DFT results

r2SCAN+rVV10 predicts that glassy 27.8Ta2O5–38.9HfO2–11.1Al2O3–22.2ZrO2 (mol%) (remark: a learned potential made the glass) has a S_vib(300 K) of 2.29 k_B per atom and a ZPE of 73.0 meV per atom.

r2SCAN+rVV10 gives glassy 57.1PbO–24.2Bi2O3–18.6WO3 (mol%) (remark: a learned potential made the glass) a S_vib(300 K) of 3.68 k_B per atom and a ZPE of 50.7 meV per atom.

r2SCAN+rVV10 predicts that glassy Ga29As21Ge11Se39 (remark: a learned potential made the glass) has a S_vib(300 K) of 4.47 k_B per atom and a ZPE of 28.9 meV per atom.

r2SCAN+rVV10 gives glassy 29.9Ga2O3–48.1ZnO–22.1WO3 (mol%) (remark: a learned potential made the glass) a S_vib(300 K) of 2.55 k_B per atom and a ZPE of 68.7 meV per atom.

r2SCAN+rVV10 predicts that glassy Ge28Si23Se49 (remark: a learned potential made the glass) has a S_vib(300 K) of 4.25 k_B per atom and a ZPE of 35.5 meV per atom.

r2SCAN+rVV10 gives glassy 52Al2O3–27P2O5–21B2O3 (mol%) (remark: a learned potential made the glass) a S_vib(300 K) of 1.66 k_B per atom and a ZPE of 105 meV per atom.

r2SCAN+rVV10 gives glassy 47.2In2O3–42.5ZnO–10.2Ga2O3 (mol%) (remark: a learned potential made the glass) a S_vib(300 K) of 2.72 k_B per atom and a ZPE of 60.4 meV per atom.

r2SCAN+rVV10 gives glassy 78.8HfO2–21.2Sc2O3 (mol%) (remark: a learned potential made the glass) a S_vib(300 K) of 2.37 k_B per atom and a ZPE of 67.6 meV per atom.

r²SCAN predicts that melt-quenched amorphous Co63B22Zr15 (remark: a learned potential made the glass) has a S_vib(300 K) of 3.09 k_B per atom and a ZPE of 48.6 meV per atom.

r2SCAN+rVV10 gives amorphous Ta94Hf6 oxide (remark: a learned potential made the glass) a S_vib(300 K) of 2.43 k_B per atom and a ZPE of 71.8 meV per atom.

r2SCAN+rVV10 predicts that glassy Ge25Te40Se35 (remark: a learned potential made the glass) has a S_vib(300 K) of 5.32 k_B per atom and a ZPE of 23.9 meV per atom.

r²SCAN predicts that melt-quenched amorphous Fe64Si20B16 (remark: a learned potential made the glass) has a S_vib(300 K) of 2.91 k_B per atom and a ZPE of 50.8 meV per atom.